- Sr₅Ti₂N₆ in C2/c, #15: r²SCAN calculated least direct gap slope with log volume -5.47 eV, hydrostatic bulk modulus 69.5 GPa